Computed values

BeY2Ca2N4 in I4/mmm, #139; the study of doping limits (r2SCAN, against HSE06's band edges); p-type doping limit above the valence-band top 0.72 eV; n-type doping limit below the conduction-band bottom 0.10 eV
ordered Ga0.5Al0.5N in R-3m, #166; DFT (PBEsol); lattice constant a 2.924 Å; lattice constant c 14.33 Å; density 5.856 g/cm³; mean distance to the nearest neighbour 2.054 Å; shortest distance from N to its first shell of neighbours 2.040 Å; longest distance from N to its first shell of neighbours 2.097 Å
V3HfN4 in P4/mmm, #123; DFT (PBEsol); density 8.584 g/cm³; mean distance to the nearest neighbour 2.016 Å; lattice constant a 2.985 Å; lattice constant c 8.410 Å; mean distance from the V site to its 6 nearest neighbours 2.100 Å
La4Si3 in I-43d, #220; PBEsol, harmonic; lowest optical phonon at Γ (negative if imaginary) by PBEsol 63 cm⁻¹; highest phonon at Γ without the LO shift by PBEsol 243 cm⁻¹; lowest phonon among the waves that double the cell (negative if imaginary) by PBEsol 45 cm⁻¹; most imaginary phonon (negative, or 0 if there is none) by PBEsol 0 cm⁻¹; top of the phonon spectrum by PBEsol 255 cm⁻¹; mean phonon frequency by PBEsol 138 cm⁻¹
Fe2Rb3Cl9 in P6_3mc, #186; HSE06+D3; calculated least direct gap 3.02 eV; density 3.23 g/cm³
Nb2BaKSe6 in Cm, #8; DFT-LDA; volume 24.7 Å³ per atom
Sr2FeSbO6 in C2/m; HSE06 hybrid DFT; formation energy -2.26 eV per atom
Tl2TeCl4 in I4/mmm, #139; r2SCAN meta-GGA; density 4.96 g/cm³; energy above competing phases 47 meV/atom; cohesive energy 2.58 eV/atom
alpha-BiBr in C2/m, #12; r2SCAN+D4; formation energy -0.54 eV per atom
Ca3SiO5 in R-3, #148; r2SCAN meta-GGA; formation energy -3.08 eV per atom; vs experimental value: Ca3SiO5 (phase not stated): formation enthalpy -2929.2 kJ/mol, or -3.3732 eV/atom (single crystal, 298 K)
ordered K0.5Li0.5VO3 in Fdd2, #43; r2SCAN meta-GGA; volume 18.7 Å³ per atom
Cd2HgF6 in Immm, #71; r2SCAN+rVV10; formation energy -2.24 eV per atom